Simulation summary

| crystal | space group | functional | result |
|---|---|---|---|
| F2O4RbSSb | No. 33 | DFT (r2SCAN) | electronic contribution to the dielectric constant 2.66; ε_ionic 8.43; refractive index n 1.63; optical birefringence 0.099; normal-incidence reflectance below the band gap 0.057; electronic polarizability 12.3 Å³ per formula unit |
| cubic LaAlO3(110)/Si3Ge(112) [diamond structure (110)] interface | - | r²SCAN+rVV10 | W_sep 2.08 J/m2; minimum distance across the interface d_min 1.75 Å; interface dipole Δ -2.57 eV |